At the r2SCAN meta-GGA level, the cobalt manganese sulfide CoMn<sub>2</sub>S<sub>4</sub> [C2/m] shows a unit-cell volume of 230.3 Å³, a number of atoms in the cell of 14 and a volume per atom of 16.45 Å³.
At the DFT (PBE) level, NaCoPO<sub>4</sub> [Pc] shows a unit-cell volume of 202.6 Å³ and a number of formula units Z of 2.
According to vdW-DF3-opt2, MoOBr<sub>4</sub> [P1] has a unit-cell volume of 152.8 Å³ and a number of formula units Z of 1.
According to MACE-MPA-0 (machine-learned potential), Ag2LiPO4 [I-4] has a unit-cell volume of 208.4 Å³ and a number of atoms in the cell of 16.
According to r2SCAN meta-GGA, Sc<sub>4</sub>(SO<sub>3</sub>)(SO<sub>4</sub>)<sub>5</sub> [P1] has a unit-cell volume (33 atoms) of 474.5 Å³.
At the r2SCAN meta-GGA level, Mg<sub>2</sub>TlZn intermetallic [F-43m] shows a unit-cell volume (Z = 4) of 340.9 Å³.
At the DFT (PBEsol) level, MnRuP4 [P2/m] shows a unit-cell volume of 81.74 Å³ and a number of formula units Z of 1.
At the r2SCAN meta-GGA level, Mn6RhGa [P4/mmm] shows a unit-cell volume (Z = 1) of 114.7 Å³ and a volume per atom of 14.34 Å³.
At the vdW-DF-C09 level, Cu3NbSe3Te [R3m] shows a unit-cell volume (hexagonal axes, 24 atoms) of 541.8 Å³ and a volume per atom of 22.57 Å³.
According to r2SCAN meta-GGA, tetragonal LaC<sub>2</sub> has a unit-cell volume of 102.5 Å³ and a number of atoms in the cell of 6.
According to HSEsol, CdInAlSiP<sub>4</sub> [Pc] has a unit-cell volume (Z = 2) of 346.1 Å³.
At the r²SCAN+rVV10 level, IrSeBr [Pnma] shows a unit-cell volume (12 atoms) of 253.0 Å³.
According to r²SCAN+rVV10, the cesium potassium tantalum telluride Cs<sub>2</sub>KTaTe<sub>4</sub> [I-42m] has a unit-cell volume of 698.2 Å³ and a number of atoms in the cell of 16.
According to r2SCAN meta-GGA, CsLiSO<sub>4</sub> [Pnma] has a unit-cell volume (28 atoms) of 451.9 Å³.
According to r2SCAN meta-GGA, CuNb [Pm-3m] has a unit-cell volume (2 atoms) of 30.08 Å³.
According to MACE-MPA-0 (machine-learned potential), Au2SiO3 [Cc] has a unit-cell volume (24 atoms) of 359.9 Å³.
According to r²SCAN+rVV10, PbGeS2 [Amm2] has a unit-cell volume (Z = 2) of 180.5 Å³.
According to PET-OMat-S (machine-learned potential), HgGe<sub>2</sub>SnS<sub>4</sub> [Cmmm] has a unit-cell volume of 347.7 Å³ and a number of formula units Z of 2.
According to r²SCAN+rVV10, CoV intermetallic [Pm-3m] has a unit-cell volume (2 atoms) of 23.90 Å³.
According to r2SCAN meta-GGA, the potassium scandium vanadium oxide K<sub>3</sub>ScV<sub>2</sub>O<sub>8</sub> [P-3m1] has a unit-cell volume of 212.4 Å³ and a number of formula units Z of 1.
At the PET-MAD-S 1.6 (machine-learned potential) level, wurtzite MgTe shows a unit-cell volume (4 atoms) of 135.3 Å³ and a volume per atom of 33.82 Å³.
At the r2SCAN meta-GGA level, Ti<sub>3</sub>CSb [Cmcm] shows a unit-cell volume (Z = 4) of 305.8 Å³.
According to r²SCAN+U+rVV10, the silver copper bromide Ag<sub>2</sub>CuBr<sub>6</sub> [P2<sub>1</sub>/c] has a unit-cell volume of 478.4 Å³ and a number of formula units Z of 2.
At the r2SCAN meta-GGA level, AgCd2GaO4 [I-42m] shows a unit-cell volume of 237.1 Å³ and a number of formula units Z of 2.
According to r2SCAN meta-GGA, the yttrium manganese silicide YMnSi<sub>2</sub> [Cmcm] has a unit-cell volume of 268.8 Å³ and a number of formula units Z of 4.
At the HISS level, Ni<sub>2</sub>InAuSn<sub>2</sub> intermetallic [P-4m2] shows a unit-cell volume of 110.9 Å³ and a number of atoms in the cell of 6.
According to r2SCAN meta-GGA, LuPaPt<sub>2</sub> intermetallic [Fm-3m] has a unit-cell volume (16 atoms) of 335.5 Å³.
According to DFT (PBEsol), the zirconium tantalum gallium carbide ZrTaGaC [P6<sub>3</sub>mc] has a unit-cell volume of 121.1 Å³ and a number of atoms in the cell of 8.
At the DFT (PBEsol) level, Hg<sub>3</sub>Zn<sub>2</sub>SeTe<sub>4</sub> [Imm2] shows a unit-cell volume of 610.5 Å³ and a number of formula units Z of 2.
At the WC level, BaSrTi2O6 [Fm-3m] shows a unit-cell volume (40 atoms) of 490.8 Å³ and a volume per atom of 12.27 Å³.
According to PET-OMat-S (machine-learned potential), β-tin Ge [I41/amd] has a unit-cell volume of 77.38 Å³ and a number of atoms in the cell of 4.
According to r²SCAN+rVV10, C<sub>19</sub>H<sub>11</sub>F<sub>3</sub>FeO<sub>4</sub> [P-1] has a unit-cell volume of 807.1 Å³ and a number of formula units Z of 2.